{"formula": "Sc6Pd5Cu", "sg": "No. 71", "xc": "DFT (r2SCAN)", "resistivity times mean free path along worst axis [×10⁻¹⁶ Ω m²]": 10.6}
{"formula": "Lu13Ni6In", "sg": "No. 166", "xc": "DFT (r2SCAN)", "resistivity times mean free path along worst axis [×10⁻¹⁶ Ω m²]": 37.5}
{"formula": "CaFe2Ga", "sg": "No. 51", "xc": "DFT (r2SCAN)", "resistivity times mean free path along worst axis [×10⁻¹⁶ Ω m²]": 25.1, "spin polarisation of current [%]": 57}
{"formula": "ScZr2Ru3", "sg": "No. 123", "xc": "DFT (r2SCAN)", "resistivity times mean free path along worst axis [×10⁻¹⁶ Ω m²]": 15.8}
{"formula": "ScNi2Ag", "sg": "No. 123", "xc": "DFT (r2SCAN)", "resistivity times mean free path along worst axis [×10⁻¹⁶ Ω m²]": 66.0}
{"formula": "CrAu5", "sg": "No. 8", "xc": "DFT (r2SCAN)", "resistivity times mean free path along worst axis [×10⁻¹⁶ Ω m²]": 15.7}
{"formula": "Co3SnTe5", "sg": "No. 10", "xc": "DFT (r2SCAN)", "resistivity times mean free path along worst axis [×10⁻¹⁶ Ω m²]": 55.5, "spin polarisation of current [%]": 59}
{"formula": "Y2PtSi3", "sg": "P6/mmm", "xc": "DFT (r2SCAN)", "resistivity times mean free path along worst axis [×10⁻¹⁶ Ω m²]": 23.7}